Computed values

| Formula | Space group | expt. | Theory | Result |
|---|---|---|---|---|
| aluminium arsenate | Cmcm | AlAsO4 (trigonal, P3121): refractive index 1.596 (at 589.6 nm) | PBEsol | static refractive index n(0) averaged over directions 1.869 |
| Ba2AgO2F | R-3m | - | PBEsol | static refractive index n(0) averaged over directions 1.937; signed birefringence (n_ε − n_ω) -0.101 |